crystal; symmetry; system; functional; remark; result; experiment
La2PdPtZn; P21/m; -; DFT-r2SCAN; -; "Pt–Zn nearest-neighbor distance 2.61 angstrom; Pd–Zn nearest-neighbor distance 2.76 angstrom; La–Pt nearest-neighbor distance 2.94 angstrom"; -
NO2Tl; P3121; biaxial ε∥ = -1.2%, (0001) plane; DFT-r2SCAN; -; electron effective mass 1.01 m_e; -
CoPd6V2; Fmmm; -; r²SCAN with spin–orbit coupling; -; orbital magnetic moment of cobalt with spins along c 0.063 μB; -
IrO5Sr2; Pnma; -; r²SCAN shifted to the HSE06 gap; -; "calculated blueshift of the absorption onset from the bandgap 0.18 eV; optical absorption edge at 10 μm⁻¹ (direct transitions only) 2.31 eV; α at 589 nm (direct transitions only) 0.81 per μm; ideal solar cell efficiency for a 0.5 μm thick absorber with direct absorption only 18.8 %"; -
KDyS2(10-14) on a tetragonal BaTiO3(210) substrate; -; -; r²SCAN+rVV10; -; "work of separation per unit area 1.42 J m-2; smallest cross-interface atomic separation 2.26 angstrom; interface dipole 0.00894 eV"; -
CuPdSn4; P4/mmm; -; r²SCAN+SOC; -; V/N 22.4 Å³ per atom; -
BeTe(100)/GaAs(100), coincidence cell 2; -; -; r²SCAN+rVV10 with dielectric-dependent hybrid r²SCAN band edges; this method missed its lab check; CBO (BeTe − GaAs) 1.32 eV; -
CsCl-type TlTm; -; -; DFT-r2SCAN; -; compression modulus 63 GPa; -
CdSe/CdS0.625Te0.375 heterojunction, coherently strained to (001)-oriented GaSb; -; -; HSE06 with spin–orbit coupling; -; "CBO (CdS0.625Te0.375 − CdSe) 0.214 eV; VBO (CdSe − CdS0.625Te0.375) -0.305 eV; calculated band gap Eg of CdSe 1.388 eV; calculated band gap Eg of CdS0.625Te0.375 1.297 eV"; -
TlTaF6; Pa-3; -; DFT-r2SCAN; -; V/N 17.6 Å³ per atom; -
CdSe7Y4; Cm; keeping the MgY4Se7 lattice; DFT-HSE06; -; calculated bandgap 1.46 eV; -
rhodochrosite (CMnO3); R-3c; -; r²SCAN+rVV10; -; compression modulus 115 GPa; bulk modulus = 114 GPa (rhodochrosite)